- SrAgGa4 (Cmcm, No. 63): r2SCAN meta-GGA plasma frequency 4.51 eV, rms Fermi velocity 7.61 ×10⁵ m/s, resistivity times mean free path 19.9 ×10⁻¹⁶ Ω m², lowest plasma frequency 3.95 eV, highest plasma frequency 5.40 eV, resistivity times mean free path along best axis 14.6 ×10⁻¹⁶ Ω m²
- Sr2Ir4SnAs3 (P-4m2, No. 115): r2SCAN meta-GGA plasma frequency 3.60 eV, rms Fermi velocity 5.29 ×10⁵ m/s, resistivity times mean free path 20.8 ×10⁻¹⁶ Ω m², lowest plasma frequency 2.79 eV, highest plasma frequency 3.94 eV, resistivity times mean free path along best axis 17.5 ×10⁻¹⁶ Ω m²
- CaV2Al20 (Fd-3m): r2SCAN meta-GGA plasma frequency 2.71 eV, rms Fermi velocity 3.83 ×10⁵ m/s, resistivity times mean free path 28.5 ×10⁻¹⁶ Ω m²
- BaRh12P6 (R-3m, No. 166): r2SCAN meta-GGA plasma frequency 2.42 eV, rms Fermi velocity 2.53 ×10⁵ m/s, resistivity times mean free path 22.4 ×10⁻¹⁶ Ω m², lowest plasma frequency 2.37 eV, highest plasma frequency 2.50 eV, resistivity times mean free path along best axis 21.4 ×10⁻¹⁶ Ω m²
- La2Cu3InAl4 (P-4m2, No. 115): r2SCAN meta-GGA plasma frequency 4.47 eV, rms Fermi velocity 6.21 ×10⁵ m/s, resistivity times mean free path 16.0 ×10⁻¹⁶ Ω m², lowest plasma frequency 3.30 eV, highest plasma frequency 4.96 eV, resistivity times mean free path along best axis 13.1 ×10⁻¹⁶ Ω m²
- SrPdSn3 (I4mm): r2SCAN meta-GGA plasma frequency 4.51 eV, rms Fermi velocity 7.65 ×10⁵ m/s, resistivity times mean free path 20.0 ×10⁻¹⁶ Ω m², lowest plasma frequency 3.86 eV, highest plasma frequency 4.80 eV, resistivity times mean free path along best axis 18.3 ×10⁻¹⁶ Ω m²
- CrMn4Al3 (P4/mmm, No. 123): r2SCAN meta-GGA plasma frequency 3.02 eV, rms Fermi velocity 2.99 ×10⁵ m/s, resistivity times mean free path 18.9 ×10⁻¹⁶ Ω m², lowest plasma frequency 2.35 eV, highest plasma frequency 4.05 eV, resistivity times mean free path along best axis 12.0 ×10⁻¹⁶ Ω m²
- Ag8Ga2Al (C2/m): r2SCAN meta-GGA plasma frequency 7.01 eV, rms Fermi velocity 10.7 ×10⁵ m/s, resistivity times mean free path 11.3 ×10⁻¹⁶ Ω m², lowest plasma frequency 6.70 eV, highest plasma frequency 7.39 eV, resistivity times mean free path along best axis 10.7 ×10⁻¹⁶ Ω m²
- Y8CAs3Se3 (R-3m, No. 166): r2SCAN+rVV10 plasma frequency 3.04 eV, rms Fermi velocity 4.41 ×10⁵ m/s, resistivity times mean free path 26.2 ×10⁻¹⁶ Ω m², lowest plasma frequency 3.02 eV, highest plasma frequency 3.07 eV, resistivity times mean free path along best axis 25.9 ×10⁻¹⁶ Ω m²
- Ba4Au3Al (Pmm2, No. 25): r2SCAN meta-GGA plasma frequency 2.80 eV, rms Fermi velocity 4.21 ×10⁵ m/s, resistivity times mean free path 28.3 ×10⁻¹⁶ Ω m², lowest plasma frequency 1.59 eV, highest plasma frequency 3.25 eV, resistivity times mean free path along best axis 20.9 ×10⁻¹⁶ Ω m²
- CrMnAs2 (P-3m1, No. 164): r2SCAN meta-GGA plasma frequency 4.38 eV, rms Fermi velocity 6.06 ×10⁵ m/s, resistivity times mean free path 16.5 ×10⁻¹⁶ Ω m², lowest plasma frequency 4.32 eV, highest plasma frequency 4.41 eV, resistivity times mean free path along best axis 16.2 ×10⁻¹⁶ Ω m²
- La4SnAs2Te (P2/m, No. 10): r2SCAN+rVV10 plasma frequency 1.73 eV, rms Fermi velocity 4.00 ×10⁵ m/s, resistivity times mean free path 69.8 ×10⁻¹⁶ Ω m², lowest plasma frequency 1.42 eV, highest plasma frequency 1.93 eV, resistivity times mean free path along best axis 50.8 ×10⁻¹⁶ Ω m²
- Hf2AlGe3 (Amm2): r2SCAN meta-GGA plasma frequency 3.81 eV, rms Fermi velocity 6.52 ×10⁵ m/s, resistivity times mean free path 23.4 ×10⁻¹⁶ Ω m², lowest plasma frequency 2.96 eV, highest plasma frequency 4.93 eV, resistivity times mean free path along best axis 15.2 ×10⁻¹⁶ Ω m²
- NiPdAuSn (F-43m, No. 216): r2SCAN meta-GGA plasma frequency 7.13 eV, rms Fermi velocity 8.37 ×10⁵ m/s, resistivity times mean free path 8.08 ×10⁻¹⁶ Ω m²
- NbWMoMn (F-43m, No. 216): r2SCAN meta-GGA plasma frequency 3.22 eV, rms Fermi velocity 4.18 ×10⁵ m/s, resistivity times mean free path 22.3 ×10⁻¹⁶ Ω m²
- RhPd (R-3m): r2SCAN meta-GGA plasma frequency 6.69 eV, rms Fermi velocity 3.68 ×10⁵ m/s, resistivity times mean free path 4.80 ×10⁻¹⁶ Ω m², lowest plasma frequency 6.00 eV, highest plasma frequency 7.02 eV, resistivity times mean free path along best axis 4.54 ×10⁻¹⁶ Ω m²
- Mg3Ag6Al2 (P-1, No. 2): r2SCAN meta-GGA plasma frequency 5.61 eV, rms Fermi velocity 9.32 ×10⁵ m/s, resistivity times mean free path 15.6 ×10⁻¹⁶ Ω m², lowest plasma frequency 4.93 eV, highest plasma frequency 6.19 eV, resistivity times mean free path along best axis 13.0 ×10⁻¹⁶ Ω m²
- Ir2HfIn (I4/mmm, No. 139): r2SCAN meta-GGA plasma frequency 5.40 eV, rms Fermi velocity 9.45 ×10⁵ m/s, resistivity times mean free path 16.0 ×10⁻¹⁶ Ω m², lowest plasma frequency 2.41 eV, highest plasma frequency 8.71 eV, resistivity times mean free path along best axis 6.24 ×10⁻¹⁶ Ω m²
- CaRh2Ga (P63/mmc): r2SCAN meta-GGA plasma frequency 3.32 eV, rms Fermi velocity 4.12 ×10⁵ m/s, resistivity times mean free path 20.0 ×10⁻¹⁶ Ω m², lowest plasma frequency 2.73 eV, highest plasma frequency 4.25 eV, resistivity times mean free path along best axis 13.2 ×10⁻¹⁶ Ω m²
- Nb5Bi4 (I4/m, No. 87): r2SCAN meta-GGA plasma frequency 2.54 eV, rms Fermi velocity 3.47 ×10⁵ m/s, resistivity times mean free path 27.7 ×10⁻¹⁶ Ω m², lowest plasma frequency 2.53 eV, highest plasma frequency 2.55 eV, resistivity times mean free path along best axis 24.8 ×10⁻¹⁶ Ω m²
- Ag3SnBr2F6 (C2/m, No. 12): r2SCAN meta-GGA plasma frequency 1.24 eV, rms Fermi velocity 1.69 ×10⁵ m/s, resistivity times mean free path 56.6 ×10⁻¹⁶ Ω m², lowest plasma frequency 0.85 eV, highest plasma frequency 1.57 eV, resistivity times mean free path along best axis 37.5 ×10⁻¹⁶ Ω m²
- Y4PdPt5 (C2/m, No. 12): r2SCAN meta-GGA plasma frequency 3.39 eV, rms Fermi velocity 4.29 ×10⁵ m/s, resistivity times mean free path 19.8 ×10⁻¹⁶ Ω m², lowest plasma frequency 2.98 eV, highest plasma frequency 3.61 eV, resistivity times mean free path along best axis 18.3 ×10⁻¹⁶ Ω m²
- Ca2MgZn4In3 (P-4m2, No. 115): r2SCAN meta-GGA plasma frequency 5.37 eV, rms Fermi velocity 7.91 ×10⁵ m/s, resistivity times mean free path 14.0 ×10⁻¹⁶ Ω m², lowest plasma frequency 4.86 eV, highest plasma frequency 5.61 eV, resistivity times mean free path along best axis 12.5 ×10⁻¹⁶ Ω m²
- Y4Ru2Au (R-3m, No. 166): r2SCAN meta-GGA plasma frequency 3.18 eV, rms Fermi velocity 4.16 ×10⁵ m/s, resistivity times mean free path 21.0 ×10⁻¹⁶ Ω m², lowest plasma frequency 2.92 eV, highest plasma frequency 3.30 eV, resistivity times mean free path along best axis 19.8 ×10⁻¹⁶ Ω m²
- FePd6Cu (P4/mmm): r2SCAN meta-GGA plasma frequency 5.68 eV, rms Fermi velocity 4.54 ×10⁵ m/s, resistivity times mean free path 8.85 ×10⁻¹⁶ Ω m², lowest plasma frequency 5.58 eV, highest plasma frequency 5.72 eV, resistivity times mean free path along best axis 8.58 ×10⁻¹⁶ Ω m²
- Ba4SrCa (P2/m, No. 10): r2SCAN meta-GGA plasma frequency 1.51 eV, rms Fermi velocity 2.29 ×10⁵ m/s, lowest plasma frequency 1.29 eV, highest plasma frequency 1.79 eV
- Sc3Hf4TaN8 (R-3m, No. 166): r2SCAN meta-GGA plasma frequency 6.04 eV, rms Fermi velocity 8.11 ×10⁵ m/s, resistivity times mean free path 11.4 ×10⁻¹⁶ Ω m², lowest plasma frequency 5.80 eV, highest plasma frequency 6.50 eV, resistivity times mean free path along best axis 10.0 ×10⁻¹⁶ Ω m²
- TiVCrMn (P4mm, No. 99): r2SCAN meta-GGA plasma frequency 4.34 eV, rms Fermi velocity 3.43 ×10⁵ m/s, resistivity times mean free path 9.88 ×10⁻¹⁶ Ω m², lowest plasma frequency 3.63 eV, highest plasma frequency 4.66 eV, resistivity times mean free path along best axis 8.37 ×10⁻¹⁶ Ω m²
- Zr4N5 (I4/m, No. 87): r2SCAN meta-GGA plasma frequency 3.42 eV, rms Fermi velocity 5.57 ×10⁵ m/s, resistivity times mean free path 23.9 ×10⁻¹⁶ Ω m², lowest plasma frequency 3.27 eV, highest plasma frequency 3.71 eV, resistivity times mean free path along best axis 21.7 ×10⁻¹⁶ Ω m²
- Y2Ir3Cu (R-3m, No. 166): r2SCAN meta-GGA plasma frequency 3.97 eV, rms Fermi velocity 3.86 ×10⁵ m/s, resistivity times mean free path 12.6 ×10⁻¹⁶ Ω m², lowest plasma frequency 3.96 eV, highest plasma frequency 4.00 eV, resistivity times mean free path along best axis 12.5 ×10⁻¹⁶ Ω m²
- YSc2Mg (Immm): r2SCAN meta-GGA plasma frequency 2.12 eV, rms Fermi velocity 1.85 ×10⁵ m/s, resistivity times mean free path 21.9 ×10⁻¹⁶ Ω m², lowest plasma frequency 2.04 eV, highest plasma frequency 2.26 eV, resistivity times mean free path along best axis 20.2 ×10⁻¹⁶ Ω m²
- CaYRu4 (F-43m, No. 216): r2SCAN meta-GGA plasma frequency 5.20 eV, rms Fermi velocity 4.51 ×10⁵ m/s, resistivity times mean free path 8.88 ×10⁻¹⁶ Ω m², spin polarisation of current -2 %